First-principles data

Formula  Symmetry  Case  Method  Remark  Result
orthorhombic neodymium aluminum germanide Nd2Al3Ge4  Cmce, orthorhombic  -  DFT-r2SCAN  -  plasma frequency 3.45 eV; rms Fermi velocity 6.22 ×10⁵ m/s; resistivity times mean free path 29.0 ×10⁻¹⁶ Ω m²; lowest plasma frequency 2.06 eV; highest plasma frequency 4.80 eV; resistivity times mean free path along best axis 18.6 ×10⁻¹⁶ Ω m²
tetragonal Hf-Zr-Ti-Al compound HfZrTiAl  I-4m2, tetragonal  -  DFT-r2SCAN  -  field gradient Vzz (Al) 0.91 ×10²¹ V/m²; field gradient's asymmetry (Al) 0.00; quadrupole coupling size (Al) 3.21 MHz; highest NQR line (Al) 0.962 MHz
trigonal potassium zinc chromium fluoride KZnCrF6  P-31c, trigonal  calculated at 300 K  r2SCAN+U  -  median free path (heat carriers) 9.0 nm; median speed (heat carriers) 2.1 km/s; median lifetime (heat carriers) 4.4 ps
tetragonal magnesium yttrium scandium carbide MgY2ScC  P4/mmm, tetragonal  neutral missing C atom, 30-atom supercell, elemental reference states  TM  doubtful: it includes the strain energy of another functional's geometry  defect formation energy 1.02 eV